HSE06 run on theta-Al2O3, silicon–vacancy complex (SiAl–VAl) (remark: the host may rearrange around Si_Al–v_Al(+2); the host may rearrange around Si_Al–v_Al(+1)) finished: E(2+/1+) - E_VBM = 0.11 eV, E_CBM - E(2+/1+) = 6.46 eV
HSE06 run on AgCuCdGeSe4 in I-4, Sr on Ag's site (remark: further charges may be stable) finished: E(1+/0) - E_VBM = 0.81 eV, E_CBM - E(1+/0) = 0.00 eV